We ran r2SCAN on NiAl (P213) and found that its quadrupole coupling size (Al) is 6.84 MHz and its highest NQR line (Al) is 2.05 MHz. When Ni3Te4 (C2/m) is calculated with rMS-RPBEl (remark: doubtful: it includes the strain energy of another functional's geometry), the formation energy is -0.24 eV/atom. When gallium antimonate (P21/c) (temperature: 300, mass of: Ga, mass: 121.8) is calculated with Boltzmann equation in r²SCAN, with Ga's mass set to 121.8, the mean lattice thermal conductivity at 300 K by the Boltzmann equation in r2SCAN, with one element's mass changed is 18.71 W/(m K), the lattice thermal conductivity in its best direction at 300 K by the Boltzmann equation in r2SCAN, with one element's mass changed is 25.19 W/(m K), the lattice thermal conductivity in its worst direction at 300 K by the Boltzmann equation in r2SCAN, with one element's mass changed is 15.27 W/(m K), the ratio of the best direction's lattice thermal conductivity to the worst's at 300 K by the Boltzmann equation in r2SCAN, with one element's mass changed is 1.65, the mean lattice thermal conductivity with one isotope of each element at 300 K by the Boltzmann equation in r2SCAN, with one element's mass changed is 19.00 W/(m K) and the mean width of the phonons, as a share of their frequency, at 300 K by the Boltzmann equation in r2SCAN, with one element's mass changed is 1.02 %. We ran r²SCAN-L on Mo5W (Cmmm) and found that its density of states within about 0.4 eV of the Fermi level is 0.608 states/eV per atom.